Calculated properties

* Tb4YN3 (R-3m, #166): r²SCAN shear modulus 42 GPa, E-modulus 109 GPa
* Sr2BN2Br (R-3m): r²SCAN shear modulus 17.5 GPa, E-modulus 46.9 GPa, Poisson ratio 0.34, ρ 3.75 g cm⁻³, bulk modulus −V(∂P/∂V) 48.9 GPa, universal elastic anisotropy index 0.98; vs experiment: Sr2BN2Br (trigonal): density = 3.77 g/cm³ (X-ray density)
* LaCoAsO6 (C2): r2SCAN+U shear modulus 65.4 GPa, E-modulus 173 GPa, Poisson ratio 0.32, ρ 5.65 g cm⁻³, bulk modulus −V(∂P/∂V) 162 GPa, universal elastic anisotropy index 1.2
* Y4CoSc3W4O24 (P1, #1): r2SCAN+rVV10 shear modulus 89 GPa, E-modulus 228 GPa